PBEsol predicts that Cs2CaZn2S4 (space group C2/m) has a cell volume of 461.1 Å³ and a number of formula units Z of 2.
SevenNet-0 (machine-learned potential) gives Sc3Si (space group Pm-3m) a cell volume of 80.91 Å³ and a number of atoms in the cell of 4.
LDA predicts that Cl2CsI (space group R-3m) has a cell volume (hexagonal axes, 12 atoms) of 377.0 Å³.
r²SCAN+D3(BJ)-ATM gives CsIn2O2Rb (space group Cm) a cell volume (12 atoms) of 314.0 Å³ and a volume per atom of 26.17 Å³.
HSE06 predicts that AgDyS2 (space group R-3m) has a cell volume (hexagonal axes, 12 atoms) of 324.8 Å³.
MACE-MPA-0+D3(BJ) (machine-learned potential) gives alpha-Al2O4Sr a cell volume (Z = 4) of 388.4 Å³.
r2SCAN gives CuRu4Ta3 (space group Pmmm) a cell volume of 120.1 Å³, a number of formula units Z of 1 and a volume per atom of 15.01 Å³.
r²SCAN+SOC predicts that Mo4NbW (space group P-3m1) has a cell volume (Z = 1) of 96.14 Å³ and a volume per atom of 16.02 Å³.
rSCAN gives Cr2MoN4Nb (space group P3m1) a cell volume (Z = 1) of 73.78 Å³.
PET-OMat-S (machine-learned potential) gives Fe4Co (space group Fmmm) a cell volume (20 atoms) of 229.0 Å³ and a volume per atom of 11.45 Å³.
r2SCAN predicts that Sc2CSe (space group P63/mmc) has a cell volume (8 atoms) of 131.0 Å³.
PBEsol predicts that rock-salt ScSe has a cell volume (8 atoms) of 157.2 Å³.
r2SCAN gives Ca3N22 (space group Cmmm) a cell volume of 1066 Å³, a number of atoms in the cell of 50 and a volume per atom of 21.31 Å³.
r²SCAN+SOC predicts that Al3Cu2Rh (space group P-3m1) has a cell volume (Z = 1) of 78.24 Å³.
PET-OMAD-S (machine-learned potential) gives In4B2As3P3 (space group P1) a cell volume (Z = 1) of 254.1 Å³.
HSEsol gives Cu4NiSn (space group F-43m) a cell volume (24 atoms) of 309.5 Å³.
PBEsol gives IrMoNbRu (space group Pmmm) a cell volume of 59.78 Å³ and a number of formula units Z of 1.
vdW-DF3-opt1 gives MgTiF6 (space group R-3) a cell volume (hexagonal axes, 24 atoms) of 304.5 Å³ and a volume per atom of 12.69 Å³.
r2SCAN gives BRh6Sc2 (space group Fm-3m) a cell volume (36 atoms) of 505.1 Å³.
r2SCAN predicts that Hg2Mg2PbTe5 (space group R3m) has a cell volume (hexagonal axes, 30 atoms) of 1108 Å³.
MACE-MPA-0 (machine-learned potential) gives Al4Si (space group I4/m) a cell volume (10 atoms) of 157.8 Å³ and a volume per atom of 15.78 Å³.
mBEEF gives L12 GaPt3 a cell volume of 57.79 Å³ and a number of formula units Z of 1.
r²SCAN+rVV10 gives AgBi4GaSn2 (space group I-42m) a cell volume (Z = 2) of 566.1 Å³ and a volume per atom of 35.38 Å³.
r2SCAN predicts that L12 YAl3 (space group Pm-3m) has a cell volume (Z = 1) of 76.44 Å³.
r²SCANh gives MgBe2N2 (space group P-3m1) a cell volume of 37.60 Å³ and a number of formula units Z of 1.
PBEsol predicts that Co3Ni2 (space group C2/m) has a cell volume of 103.6 Å³ and a number of atoms in the cell of 10.
r2SCAN predicts that B3Ga2MgTi (space group R-3m) has a cell volume (hexagonal axes, Z = 6) of 501.9 Å³.
LAK predicts that Pb2STe (space group P4/mmm) has a cell volume of 133.2 Å³ and a number of atoms in the cell of 4.
HSE06 predicts that beta-BiFeO3 (space group Pnma) has a cell volume (Z = 4) of 238.0 Å³.
r2SCAN gives Fe2SiTa3 (space group Pm) a cell volume (54 atoms) of 784.1 Å³.
PET-OMat-S (machine-learned potential) gives CNbSSc (space group R3m) a cell volume (hexagonal axes, Z = 3) of 173.0 Å³.
r2SCAN gives Cu3Li5O32Re8 (space group P3) a cell volume (48 atoms) of 1746 Å³ and a volume per atom of 36.37 Å³.